DFT results

Within optB86b-vdW, CaSb2S4 (R-3m) is found to have a volume of the conventional unit cell (hexagonal axes, 21 atoms) of 506.3 Å³.
Within r2SCAN+rVV10, RhSbS (Pmn21, No. 31) is found to have a volume of the conventional unit cell of 114.4 Å³ and a number of atoms in the cell of 6.
Cd2GeSe4 (I-4, No. 82) was studied in r2SCAN+rVV10, where its volume of the conventional unit cell equals 369.9 Å³ and its number of atoms in the cell equals 14.
Within PET-OMat-S (machine-learned potential), WMo2N3 (P-6m2, No. 187) is found to have a volume of the conventional unit cell (6 atoms) of 61.45 Å³.
AgSr4 (Pm-3m, No. 221) was studied in r2SCAN meta-GGA, where its volume of the conventional unit cell (Z = 1) equals 249.4 Å³.
Cd6SSe2Te3 (Pmm2, No. 25) was studied in DFT (PBEsol), where its volume of the conventional unit cell equals 364.9 Å³ and its number of formula units Z equals 1.
Within MACE-MPA-0 (machine-learned potential), VNbTi2Si4 (Pmmm, No. 47) is found to have a volume of the conventional unit cell (Z = 1) of 116.3 Å³.
Pb2CdO2At2 (C2/m, No. 12) was studied in r2SCAN+rVV10, where its volume of the conventional unit cell (Z = 2) equals 370.6 Å³ and its volume per atom equals 26.47 Å³.